PET-OMat-S (machine-learned potential) run on Ga₆N₅As (P31m, No. 157) finished: unit cell volume (12 atoms) = 160.0 Å³
r2SCAN run on GaF3 (R-3c) finished: unit cell volume (hexagonal axes) = 276.2 Å³, number of formula units Z = 6, volume per atom = 11.51 Å³
r2SCAN run on kyanite (Al₂SiO₅) (P1̄, No. 2) finished: unit cell volume = 293.4 Å³, number of formula units Z = 4
r²SCAN0 run on pyrophanite (manganese metatitanate) finished: unit cell volume (hexagonal axes) = 321.3 Å³, number of atoms in the cell = 30
PET-OMAD-S (machine-learned potential) run on Rb4HCl2Br (P2/m) finished: unit cell volume (8 atoms) = 279.0 Å³
HSE06 run on MgPt₄NiPd₃ (Fmm2, No. 42) (remark: doubtful) finished: unit cell volume = 531.1 Å³, number of formula units Z = 4
rVV10 run on ordered Hf₀.₅Ti₀.₅SnS₂Se₂ (P1, No. 1) (remark: doubtful: it relaxed to a cell whose proportions differ from the given one's by over 8%) finished: unit cell volume (12 atoms) = 295.1 Å³
r2SCAN run on Cu2ZrGeO6 (C2/c) finished: unit cell volume = 489.2 Å³, number of atoms in the cell = 40
r2SCAN run on YRh₃Ga₂ (P6/mmm, No. 191) finished: unit cell volume = 101.0 Å³, number of formula units Z = 1
PBEsol run on Cu2HgSnS4 (I-4) finished: unit cell volume (Z = 2) = 333.1 Å³
r²SCAN+rVV10 run on Y5Ge2Te2 (Cmce) finished: unit cell volume (36 atoms) = 936.7 Å³
PBEsol run on ordered Si₀.₈₇₅Ge₀.₁₂₅ (Cm, No. 8) finished: unit cell volume (16 atoms) = 325.3 Å³, volume per atom = 20.33 Å³
r²SCAN+rVV10 run on HgZnAsO4 (P-1) finished: unit cell volume = 196.3 Å³, number of atoms in the cell = 14
vdW-DF3-opt2 run on Sc₃BiTe₂ (Immm, No. 71) finished: unit cell volume (Z = 2) = 305.9 Å³
HSE06 run on Cu₄AgIn (Cmmm, No. 65) finished: unit cell volume (12 atoms) = 173.7 Å³
HSE06+D3 run on Cu₂MnAl Heusler alloy (Fm3̄m, No. 225) finished: unit cell volume (Z = 4) = 205.0 Å³